Computed values

HSE06 gives Cr3Ti2WO16 (P-1) a computed band-gap energy (incl. SOC) of 2.96 eV.
r2SCAN+rVV10 gives LaAuTe2 (P-421m) a DOS effective mass md* of the conduction band of 0.24 m_0, an effective density of states in the conduction band at room temperature of 2.9e+18 cm^-3, an energy offset of the second conduction band from the first of 1.11 eV, an effective mass of holes of 0.44 m_0, a density of states effective mass of holes of 0.73 m_0 and an effective density of states for holes at room temperature of 1.6e+19 cm^-3.
r²SCAN gives Zr3PtAl3 (Cmcm) an average Bader charge of Zr of 1.21 e.
r²SCAN gives SrAu2Si2 (001) (I4/mmm) (terminated by Sr over Si) a work function φ of 2.29 eV.
B3LYP gives Au18Al17TaS36 (P-3m1) (remark: the magnetic order is undecided) a magnetic moment per atom of 0.03 Bohr magnetons per atom.
r2SCAN+U predicts that MgV2O2F6 (C2) has an energy above hull (E_hull) of 90 meV/atom and a crystallographic density Dx of 3.24 g/cm³.
a fit to the RPA's screening (on r2SCAN's bands) gives Ca4ZnO5 (I4) a range-separation parameter μ of 1.45 Å⁻¹.
HSE06 gives Al2Te5 (I4/m) an electronic part of the relative permittivity (εel) of 10.9, a refractive index of 3.30, a birefringence Δn of 0.785, a normal-incidence reflectivity from ε∞ of 0.287 and an optical polarizability of 40.8 Å³ per formula unit.
r²SCAN predicts that Pb4GeSn3 (Cm) has an enthalpy of formation of 0.15 eV/atom.
r²SCAN gives AgCu2PS4 (Pmn21) (300 K) a lattice thermal conductivity of 1.2 W/mK, a lattice thermal conductivity without isotope scattering of 1.3 W/mK, a κph with boundary scattering for 100 nm grains of 0.80 W/mK, a phonon thermal diffusivity of 0.62 mm²/s, a CV of 2.00 MJ/(m³ K) and a heat-capacity-weighted phonon–phonon linewidth in per cent of frequency of 4.9.
r2SCAN+rVV10 gives CsCdBr3 (P63/mmc) a Ps of 0.0 μC cm⁻².
PBEsol predicts that MnAu8Cu2 (C2/m) (-0.75% equibiaxial strain in (100)) has a magnetic moment per atom of 0.37 Bohr magnetons per atom.
r²SCAN gives Sc2Mg8Ag (P4/mmm) an interband part of Im ε(ω) at a photon energy of 3 eV of 11 and an interband part of Im ε(ω) at a photon energy of 5 eV of 3.3.
r²SCAN predicts that Ba2MgAu3Zn4 (P-4m2) has an elastic stiffness constant C11 of 73.2 GPa, an elastic stiffness constant C12 of 42.0 GPa, an elastic stiffness constant C13 of 49.6 GPa, an elastic stiffness constant C33 of 74.6 GPa, an elastic stiffness constant C44 of 23.4 GPa and an elastic stiffness constant C66 of 11.5 GPa.
r²SCAN gives Ba4Ca5 (I4/mmm) a mean atomic volume of 53.7 Å³/atom.
r2SCAN+D3(BJ)-ATM gives Na3ScP2O8 (C2/m) (remark: doubtful) an electron effective mass of 3.04 m_0.
r²SCAN predicts that Cu2PtGa (P21/m) has a real part of the dielectric function at 633 nm of -6.8 and an Im(ε) at 633 nm of 17.
r2SCAN+U+rVV10 gives Tl2AgVBr6 (P-1) a magnetic moment per atom of 0.00 Bohr magnetons per atom.
r2SCAN and r2SCAN+rVV10 gives Cu2C4N2H3SCl (P-1) a total (electronic + ionic) dielectric constant of 10.0.
r²SCAN predicts that Na3Sr3Zn (Imm2) has a magnetic moment per atom of 0.00 Bohr magnetons per atom.
r²SCAN predicts that LaZn3In (Cmme) has an elastic stiffness constant C44 of 47.7 GPa, an elastic stiffness constant C55 of 51.8 GPa and an elastic stiffness constant C66 of 54.9 GPa.
r2SCAN+rVV10 gives LiIn3Al2As4Te2 (P-4m2) a magnetic moment per atom of 0.00 Bohr magnetons per atom.
HISS gives Nb2Se5 (Pmmn) a computed E_gap of 1.23 eV.
r²SCAN predicts that La2Ir3AuGa4 (P-4m2) has a shortest Ir–Ga distance of 2.51 Å, a shortest Au–Ga distance of 2.56 Å and a shortest La–Ir distance of 3.23 Å.